Computed values

trigonal Na2ThAs2 [P-3m1, No. 164] by PBEsol+SOC -> unit cell volume 129.0 Å³, number of atoms in the cell 5, volume per atom 25.80 Å³
Zn5Se2Te3 [Imm2] by hybrid DFT (HSE06) -> unit-cell volume 531.3 Å³, number of formula units Z 2, volume per atom 26.57 Å³
CaMg2Se3 [P-3m1] by DFT (r2SCAN) -> volume of the conventional unit cell (Z = 1) 133.5 Å³, volume per atom 22.26 Å³
hexagonal HfZrN2 [P-6m2, No. 187] by DFT (PBE) -> volume of the unit cell 47.77 Å³, number of formula units Z 1
monoclinic ordered Ba0.5Sr0.5Bi2 [Pm, No. 6] by r2SCAN+rVV10 -> cell volume 214.1 Å³, number of atoms in the cell 6, volume per atom 35.68 Å³
tetragonal LiSr2PO [P4/mmm, No. 123] by hybrid DFT (HSE06) -> unit cell volume (Z = 1) 101.8 Å³
hexagonal Ni2In [P63/mmc] by DFT (r2SCAN) -> unit cell volume 81.60 Å³, number of formula units Z 2
monoclinic NiCu3 [C2/m, No. 12] by PET-OMat-S (machine-learned potential) -> conventional cell volume 91.75 Å³, number of atoms in the cell 8, volume per atom 11.47 Å³
trigonal InAl5As4P2 [P3m1, No. 156] by DFT (r2SCAN) -> unit cell volume (Z = 1) 274.9 Å³
tetragonal Hf2CrCd [P4/mmm, No. 123] by r2SCAN+rVV10 -> conventional cell volume (Z = 1) 74.33 Å³
tetragonal Ti2InGe [P4/mmm, No. 123] by vdW-DF2 -> cell volume V (Z = 1) 75.43 Å³
orthorhombic Zr4C3O [Cmmm, No. 65] by DFT (r2SCAN) -> unit cell volume (16 atoms) 205.3 Å³
tetragonal LaTaSn [P4/nmm, No. 129] by DFT (r2SCAN) -> unit-cell volume (6 atoms) 159.1 Å³
KCr5Te8 [C2/m] by DFT (r2SCAN) -> cell volume (Z = 2) 773.6 Å³
monoclinic C16F8I2 [P21/c, No. 14] by r2SCAN+D3(BJ) -> volume of the unit cell 779.1 Å³, number of atoms in the cell 52
Y2CuAl [Fm-3m] by DFT (r2SCAN) -> unit cell volume 362.4 Å³, number of formula units Z 4
orthorhombic Zr2O2TeS [Imma, No. 74] by HSE06+D3 -> cell volume V (Z = 4) 443.1 Å³, volume per atom 18.46 Å³
cubic Cu3Te [Pm-3m, No. 221] by TM -> unit-cell volume (4 atoms) 57.22 Å³, volume per atom 14.31 Å³
rhombohedral ZrTiSi [R3m, No. 160] by DFT (PBEsol) -> unit cell volume (hexagonal axes) 170.8 Å³, number of formula units Z 3
trigonal TiTa2Mo6 [P-31m, No. 162] by EAM (force field) -> volume of the conventional unit cell (9 atoms) 146.6 Å³
tetragonal IrRhNiAl3 [P4mm, No. 99] by DFT (r2SCAN) -> cell volume 76.84 Å³, number of atoms in the cell 6
YAg3Ge [P4mm] by GAM -> cell volume V (Z = 1) 110.7 Å³, volume per atom 22.14 Å³
Ag2BiAsSe4 [Imma] by DFT (r2SCAN) -> unit cell volume (Z = 4) 743.3 Å³
chalcopyrite ZnSnP2 [I-42d] by PET-OMat-S (machine-learned potential) -> volume of the conventional unit cell (Z = 4) 371.4 Å³, volume per atom 23.22 Å³
MgNi2Ga [P42/mmc] by r2SCAN+rVV10 -> unit cell volume (Z = 4) 201.1 Å³
orthorhombic PbSrSn2O6 [Pmm2, No. 25] by DFT (PBE) -> cell volume V 141.1 Å³, number of formula units Z 1, volume per atom 14.11 Å³
orthorhombic MgHg2ZnSe4 [Pmm2, No. 25] by SevenNet-l3i5 (machine-learned potential) -> unit cell volume 224.5 Å³, number of formula units Z 1
Mn3Al2Ge [C2/m] by DFT (r2SCAN) -> cell volume V 166.4 Å³, number of formula units Z 2
tetragonal titanium hydride by DFT (PBEsol) -> unit-cell volume (Z = 2) 41.75 Å³
trigonal Ti2V2SSe7 [P3m1, No. 156] by rev-vdW-DF2 -> unit cell volume 247.6 Å³, number of formula units Z 1, volume per atom 20.64 Å³
tetragonal Ge2SSe [I41/amd, No. 141] by hybrid DFT (HSE06) -> unit cell volume 333.0 Å³, number of formula units Z 4, volume per atom 20.81 Å³
ErVO4 [I-4m2] by DFT (PBEsol) -> conventional cell volume 156.3 Å³, number of formula units Z 2